First-principles data

LaTaON2 in P21/c / r2SCAN meta-GGA / quadrupole coupling size (Ta) 1338 MHz / highest NQR line (Ta) 287 MHz / field gradient Vzz (O) 2.10 ×10²¹ V/m² / field gradient's asymmetry (O) 0.58 / quadrupole coupling size (O) 1.30 MHz / highest NQR line (O) 0.368 MHz
Ga2SbP in P-4m2, electron transport / HSE06+SOC / highest power factor over relaxation time (300 K) 5.0 ×10¹⁰ W/(m K² s) / highest power factor over relaxation time (600 K) 23 ×10¹⁰ W/(m K² s) / highest power factor over relaxation time (900 K) 55 ×10¹⁰ W/(m K² s)
Cd2GeSiAs4 in I-42m / DFT-LDA / volume 24.0 Å³/atom
NiCu6Ga in I4/mmm / r2SCAN meta-GGA / mean Bader basin volume (Ni) 11.9 Å³ / mean Bader basin volume (Cu) 11.5 Å³ / mean Bader basin volume (Ga) 12.1 Å³